Calculated properties

Task: estimate the PBEsol+DMFT at 600 K, paramagnetic result for wolframite-type MnMoO₄.
Answer: maximum instantaneous local moment along a single axis (DMFT) 4.80 μ_B, maximum persistent local moment μ_loc (one Cartesian component, paramagnetic DMFT) 4.8 μ_B and paramagnetic DFT+DMFT gap 2.2 eV

Q: What does PBEsol+DMFT at 600 K, paramagnetic give for MnAs2O4 in P42/mbc?
A: The maximum instantaneous local moment along a single axis (DMFT) is 4.85 μ_B, the maximum persistent local moment μ_loc (one Cartesian component, paramagnetic DMFT) is 4.8 μ_B and the paramagnetic DFT+DMFT gap is 3.3 eV.

Task: estimate the PBEsol+DMFT at 600 K, paramagnetic result for PtCrO₄ in I4₁md.
Answer: maximum instantaneous local moment along a single axis (DMFT) 2.70 μ_B, maximum persistent local moment μ_loc (one Cartesian component, paramagnetic DMFT) 2.4 μ_B and energy gap from paramagnetic DMFT 0.0 eV

Task: estimate the PBEsol+DMFT at 600 K, paramagnetic result for hedenbergite (CaFeSi₂O₆).
Answer: maximum instantaneous local moment along a single axis (DMFT) 3.88 μ_B, maximum persistent local moment μ_loc (one Cartesian component, paramagnetic DMFT) 3.9 μ_B and paramagnetic DFT+DMFT gap 3.5 eV